compound, space group, case, theory, remark, result
Cd2Hg2Se3Te, "R3m, No. 160", -, PET-OMat-S (machine-learned potential), without LO-TO splitting, highest zone-center phonon 172 cm-1
Zr2Ni2In, "P4/mbm, No. 127", "(100) facet, top layer Zr, then Ni", r²SCAN, -, surface energy 2.07 J/m2
SnGeO4, "Cm, No. 8", -, r²SCAN, doubtful: two programs disagree under PBEsol, hole mass (harmonic mean over directions) 8.456 m_e
CsRuSe2, C2/c, -, r²SCAN, -, largest atomic moment 1.15 μB; magnetisation 0.00 T; lead of parallel spins over the best other order -52 meV per magnetic atom
3R-CaSi2, -, -, r²SCAN, -, interband ε2 (3 eV) 17; interband ε2 (5 eV) 13
MnCo5, P-3m1, -, r²SCAN, -, bulk modulus 187 GPa
Zn8O2(BO3)3(OH)3, "R32, No. 155", -, r²SCAN, -, volume 12.0 Å³/atom
NbNi2Se3, P21/m, -, r²SCAN, -, shear modulus 17 GPa; Young's modulus 42 GPa
NbFeSb(100) [F-43m]/MgO(100) [Fm-3m] stack, -, -, r²SCAN+rVV10, -, work of separation 1.13 J/m²; shortest distance across 1.92 Å; interface dipole 0.84 eV
Hf2N2Se, "P-3m1, No. 164", -, RPA@r²SCAN, -, formation energy -1.76 eV/atom
Th6Mn23-type Hf6Co23, -, -, r²SCAN+SOC, -, "orbital moments (spins along a, Hf) -0.022 μB"
MgZnGe, "F-43m, No. 216", -, AM05, -, lowest optical phonon at the zone centre (negative if imaginary) 172.2 cm⁻¹
Ga3AlSe4, P63mc, -, HSE, -, electronic permittivity 6.41; refractive index 2.53; birefringence 0.334; reflectance below the gap 0.188; electronic polarisability 30.3 Å³ per formula unit
PdNiCu, "I4mm, No. 107", "(110) facet, 3.7 Å film", r²SCAN, -, surface energy 1.83 J/m2
In2Ga2As3Sb, P3m1, at 1.5 GPa, BLYP, -, computed band gap 0.00 eV
C2H4NaO6P, "P2/c, No. 13", -, r²SCAN+rVV10, -, electron effective mass 5.40 m_e
Ca2RuN3, "Cmce, No. 64", -, r²SCAN, -, mean Bader basin volume (Ca) 12.7 Å³; mean Bader basin volume (Ru) 13.4 Å³; mean Bader basin volume (N) 16.1 Å³
IrGe4(0001) [P3121]/HfS2(0001) [P-3m1] stack, -, -, r²SCAN+rVV10, this method failed a lab check: work of separation, work of separation 0.80 J/m²
AgOsCl6, P42/m, -, r²SCAN, -, electron mass (in the ab plane) 5.2 m_e; electron mass (along c) 2.5 m_e
Sb6Se2Te7, "Cm, No. 8", "nanosheet, 1 layer", r²SCAN+D3(BJ), -, cleavage energy 0.32 J/m2
MgInCu4, "F-43m, No. 216", -, LDA, -, volume 13.4 Å³/atom
Nb4RuPt3, Pmmm, -, r²SCAN, -, nearest neighbours (Nb–Nb) 2.80 Å; nearest neighbours (Nb–Ru) 2.80 Å; nearest neighbours (Nb–Pt) 2.81 Å; nearest neighbours (Pt–Pt) 2.82 Å
LiMo2O5(AsO4), "Pmmn, No. 59", electrons as charge carriers, HSE06+SOC, -, Seebeck coefficient at 300 K (doping 1e+18 per cm³) -666 μV/K; Seebeck coefficient at 300 K (doping 1e+19 per cm³) -468 μV/K; Seebeck coefficient at 300 K (doping 1e+20 per cm³) -270 μV/K; Seebeck coefficient at 300 K (doping 1e+21 per cm³) -91 μV/K
MgYGe, I4/mmm, "(001) surface, 22.7 Å film", GGA-PBEsol, -, density of states within about 0.2 eV of the Fermi level 0.283 states/eV per atom
Li2Al2SiO6, C222, -, derived from AFQMC on cohesion (with the RPA's size correction), -, correlation contribution to the cohesive energy 1.65 eV per atom
C22H38Cl2O8P2Pt, "P-1, No. 2", -, r²SCAN+rVV10, -, nearest neighbours (H–C) 1.09 Å; nearest neighbours (C–O) 1.42 Å; nearest neighbours (P–O) 1.61 Å; nearest neighbours (Pt–Cl) 2.32 Å
Hf3SiN, "Cmcm, No. 63", -, r²SCAN, -, magnetic moment 0.00 μB/atom
Ni4PdPt4, "I4/mmm, No. 139", -, r²SCAN, -, unscreened plasma energy of free electrons 5.93 eV; least unscreened plasma energy over polarisations 5.80 eV; plasmonic quality −ε1/ε2 at 633 nm 0.75; sunlight absorbed by an opaque piece 26 %; daylight through a 10 nm film 19 %; width of hyperbolic range 0.00 eV
Sb5Se, "Imm2, No. 44", -, r²SCAN+rVV10, -, reflectance (450 nm) 78 %; reflectance (550 nm) 80 %; reflectance (633 nm) 81 %; reflectance (650 nm) 81 %
Bi3SiS6, "Cmc21, No. 36", -, r²SCAN+rVV10, -, mean Bader basin volume (Bi) 23.5 Å³; mean Bader basin volume (Si) 6.2 Å³; mean Bader basin volume (S) 28.4 Å³
Cu4HfTe4, "I-42m, No. 121", "(101) facet, top layer a half layer of Cu, then Te, from the bulk band edges", r²SCAN+rVV10, -, surface ionization energy 4.67 eV
Yb3Pd, Pnma, dilute As solute, r²SCAN, it replaces Pd; with a chemical potential of -2.06 eV for the replaced atom, heat of solution from its element -2.97 eV